Computed values

amorphous Si₀.₅₄B₀.₂₁Al₀.₁₆Y₀.₀₉O₀.₇₆N₀.₆₇ by r2SCAN+rVV10 (remark: a learned potential made the glass) -> vL 7.36 km/s, transverse acoustic velocity 4.09 km/s
Mn5Si3-type Si₃Zr₅ [P6₃/mcm] by PBE -> vL 6.42 km/s, transverse elastic wave velocity 3.78 km/s, Debye temperature (ΘD) 465 K; vs observed: Debye temperature = 434 K (calorimetric, low-temperature specific heat)